Simulation summary

r2SCAN predicts that VMnIrZn in F-43m has a unit-cell volume (16 atoms) of 218.2 Å³ and a volume per atom of 13.64 Å³.

PBE+U predicts that Sr6V5O15 in P1 has a unit-cell volume (Z = 1) of 362.4 Å³.

PET-OMat-S (machine-learned potential) predicts that UWB4 in Cmmm, orthorhombic has a unit-cell volume (24 atoms) of 251.5 Å³.

BEEF-vdW predicts that CrB-type YSi in Cmcm, orthorhombic has a unit-cell volume of 172.6 Å³, a number of atoms in the cell of 8 and a volume per atom of 21.57 Å³.

MACE-MPA-0 (machine-learned potential) gives SnGe4Se5 in Cm, monoclinic a unit-cell volume of 491.2 Å³, a number of atoms in the cell of 20 and a volume per atom of 24.56 Å³.

r2SCAN+U predicts that Pb2FeNbO6 in Amm2, orthorhombic has a unit-cell volume (Z = 4) of 527.6 Å³.

BLYP predicts that ScTlS2O8 in P-3m1, trigonal has a unit-cell volume (Z = 1) of 204.3 Å³.

r2SCAN predicts that ZrGa2 in P4/mmm, tetragonal has a unit-cell volume of 115.0 Å³, a number of formula units Z of 2 and a volume per atom of 19.17 Å³.

EAM (force field) gives TiW6 in R-3m, rhombohedral a unit-cell volume (hexagonal axes) of 338.5 Å³ and a number of formula units Z of 3.

r2SCAN gives MoIr3 in Pm-3m a unit-cell volume of 57.68 Å³ and a number of atoms in the cell of 4.

PBE gives Rb4HfPtBr12 in P-3m1, trigonal a unit-cell volume (18 atoms) of 679.7 Å³.

r2SCAN gives SrCa3Hf4O12 in Pm, monoclinic a unit-cell volume of 258.8 Å³ and a number of formula units Z of 1.

r2SCAN predicts that Li6TaBiO8 in Fmm2, orthorhombic has a unit-cell volume (Z = 8) of 1249 Å³.

PBE predicts that CdZn3Se2Te2 in Cmm2 has a unit-cell volume of 448.2 Å³ and a number of formula units Z of 2.

SevenNet-0 (machine-learned potential) gives hcp Co in P63/mmc a unit-cell volume (2 atoms) of 21.56 Å³ and a volume per atom of 10.78 Å³.

r2SCAN+rVV10 gives MgCd2Sb2 in P42/nmc, tetragonal a unit-cell volume (40 atoms) of 1190 Å³ and a volume per atom of 29.76 Å³.

PBEsol gives PdAuCuSn2 in P3m1, trigonal a unit-cell volume of 92.52 Å³ and a number of atoms in the cell of 5.

PBEsol gives RuFe2Pt in P4/mmm, tetragonal a unit-cell volume (4 atoms) of 51.35 Å³.

r2SCAN predicts that Cs5AlO4 in C2/c, monoclinic has a unit-cell volume of 1075 Å³, a number of formula units Z of 4 and a volume per atom of 26.87 Å³.

r2SCAN predicts that CoNiAs in P4/nmm has a unit-cell volume of 73.02 Å³ and a number of atoms in the cell of 6.

rev-vdW-DF2 gives BiHAt2 in P63/mmc, hexagonal a unit-cell volume of 248.9 Å³ and a number of formula units Z of 2.

r2SCAN gives BaTlS6I in P-6m2 a unit-cell volume (Z = 1) of 293.7 Å³.

rev-vdW-DF2 predicts that Ti4S4Se3Te in P3m1, trigonal has a unit-cell volume of 250.8 Å³ and a number of formula units Z of 1.

r2SCAN gives LaY3Co2In2 in Cm, monoclinic a unit-cell volume of 394.2 Å³ and a number of atoms in the cell of 16.

r2SCAN predicts that In4Al2N3As3 in P3m1, trigonal has a unit-cell volume (12 atoms) of 235.9 Å³.

HSE06 predicts that SrFeCoP2 in I-4m2, tetragonal has a unit-cell volume of 160.1 Å³ and a number of atoms in the cell of 10.

PBEsol gives Lu2Si2O7 in P21/c, monoclinic a unit-cell volume of 272.1 Å³ and a number of formula units Z of 2.

MACE-MPA-0 (machine-learned potential) gives Fe3Pt in R-3m, rhombohedral a unit-cell volume (hexagonal axes) of 158.5 Å³, a number of atoms in the cell of 12 and a volume per atom of 13.21 Å³.

SevenNet-l3i5 (machine-learned potential) predicts that TmN in Fm-3m, cubic has a unit-cell volume of 111.3 Å³, a number of formula units Z of 4 and a volume per atom of 13.92 Å³.

r2SCAN predicts that Zr in P63/mmc, hexagonal has a unit-cell volume of 187.5 Å³ and a number of atoms in the cell of 8.

PBE predicts that TiWB4 in P6/mmm, hexagonal has a unit-cell volume of 51.96 Å³, a number of formula units Z of 1 and a volume per atom of 8.660 Å³.

r2SCAN predicts that tetragonal Zn2TiO4 has a unit-cell volume of 301.6 Å³ and a number of formula units Z of 4.